Crystal & Space group & Functional & Result \\
\hline
lanthanum dititanate (La$_2$Ti$_2$O$_7$) & P2$_1$, #4 & optB86b-vdW & unit-cell volume (44 atoms) 557.0 Å³ \\
Pt$_4$Rh$_2$NiAl$_7$ & C2/m, #12 & HSE06 & volume of the unit cell (Z = 2) 383.9 Å³ \\
MgZn$_5$S$_4$Te$_2$ & Cm, #8 & AM05 & cell volume (24 atoms) 558.0 Å³ \\
Pd$_2$TeSe & P$\bar{6}$m2, #187 & GGA-PBEsol & volume of the unit cell 279.9 Å³; number of formula units Z 3 \\
Ge3Sn & Cm & PET-OMAD-S (machine-learned potential) & cell volume V 409.7 Å³; number of formula units Z 4 \\
rutile hafnium dioxide & P4$_2$/mnm, #136 & GGA-PBEsol & cell volume (Z = 2) 74.39 Å³ \\
AgMnBi & P4/nmm, #129 & GGA-PBEsol & unit cell volume 134.3 Å³; number of formula units Z 2 \\
Rb$_2$GaAs$_2$ & P2$_1$/c, #14 & r2SCAN+rVV10 & unit cell volume (Z = 8) 1345 Å³; volume per atom 33.63 Å³ \\
CaLaH$_5$ & I4$_1$md, #109 & r²SCAN & volume of the conventional unit cell (Z = 4) 333.2 Å³ \\
PbGeSeTe & R3m & GGA-PBEsol & volume of the conventional unit cell (hexagonal axes, Z = 3) 327.8 Å³; volume per atom 27.32 Å³ \\
GaP & P63/mmc & LDA & unit cell volume (4 atoms) 92.59 Å³ \\
cubic scandium dodecaboride & - & WC & cell volume V 400.2 Å³; number of atoms in the cell 52; volume per atom 7.696 Å³ \\
RbMn$_2$Be$_2$As$_3$ & P4mm, #99 & r2SCAN+rVV10 & conventional cell volume 159.0 Å³; number of formula units Z 1 \\
KInMoWO$_8$ & P3m1, #156 & PET-OMat-S (machine-learned potential) & unit-cell volume (Z = 1) 226.8 Å³ \\
AlHfIr2 & Fm-3m & GGA-PBEsol & unit cell volume (Z = 4) 247.8 Å³; volume per atom 15.49 Å³ \\
Mn$_3$Zn$_2$Ge$_5$ & Cmmm, #65 & r²SCAN & unit cell volume (160 atoms) 2779 Å³ \\
GeSi$_2$ & P3m1, #156 & GFN1-xTB (tight binding) & volume of the unit cell 272.0 Å³; number of atoms in the cell 12 \\
ZnRh$_{5}$Mg$_{2}$B$_{2}$ & P4/mbm, tetragonal & r²SCAN & volume of the unit cell (20 atoms) 253.0 Å³ \\
Ta$_3$WSTe$_7$ & Cm, #8 & r2SCAN+rVV10 & unit cell volume (24 atoms) 621.5 Å³ \\
digadolinium carbide (Gd$_2$C) & R$\bar{3}$m, #166 & r²SCAN & unit cell volume (hexagonal axes, 9 atoms) 212.2 Å³ \\
InSiS$_3$ & P$\bar{3}$1m, #162 & HSE06+D3 & unit cell volume 222.7 Å³; number of atoms in the cell 10; volume per atom 22.27 Å³ \\
K$_2$Au$_2$GeSe$_4$ & Fddd, #70 & r²SCAN & cell volume 2056 Å³; number of formula units Z 8 \\
BaBi$_2$As & C2/m, #12 & r²SCAN & volume of the unit cell (Z = 4) 565.3 Å³ \\
Sr$_4$Pt$_2$Cd$_6$Al$_5$Ga$_3$ & Fmm2, #42 & PET-MAD-S 1.6 (machine-learned potential) & unit cell volume 1822 Å³; number of atoms in the cell 80 \\